Ba₂SrCu [Cmcm, #63]; r²SCAN+rVV10; ωp: 2.10 eV; rms band velocity at the Fermi level: 2.78 ×10⁵ m/s; electrical resistivity times electron MFP: 33.6 ×10⁻¹⁶ Ω m²; lowest free-carrier plasma energy: 1.99 eV; maximum plasma frequency: 2.20 eV; ρλ product along the best axis: 29.3 ×10⁻¹⁶ Ω m²
NbAg₄Zn₅ [P4/mmm, #123]; DFT-r2SCAN; bulk resistivity times mean free path along the axis where the product is largest: 14.3 ×10⁻¹⁶ Ω m²
Hf₄PtPd [P4/mmm, #123], -2.4% uniaxial strain along [001]; DFT-r2SCAN; average volume per atom: 19.1 A^3/atom
SrTmAgSe3 [P21/m]; r²SCAN+rVV10; average volume per atom: 25.3 A^3/atom
Mg₂TeSe [Cm, #8]; r²SCAN and r²SCAN+rVV10 (remark: signs depend on the cell's orientation); lattice-mediated part of the Pockels coefficient r23: -0.39 pm/V; lattice-mediated part of the Pockels coefficient r42: -0.49 pm/V; lattice-mediated part of the Pockels coefficient r11: 0.66 pm/V; lattice-mediated part of the Pockels coefficient r31: -0.33 pm/V; lattice-mediated part of the Pockels coefficient r53: -0.35 pm/V; lattice-mediated part of the Pockels coefficient r21: -0.18 pm/V
RbCaCl₃ (101) surface [P4/mbm, #127], 4.4 Å film; DFT-HSE06; computed energy gap: 6.40 eV
Ti₄PdN₂ [Cmcm, #63]; DFT-r2SCAN; interband contribution to ε2 at 0.5 eV: 61; interband contribution to ε2 at 0.75 eV: 46; interband contribution to ε2 at 1 eV: 42; interband contribution to ε2 at 1.25 eV: 30; interband contribution to ε2 at 1.5 eV: 26; interband contribution to ε2 at 2 eV: 18
MgMn₃TiO₈ [C2/m, #12]; DFT-HSE06; computed direct gap Eg^dir: 2.41 eV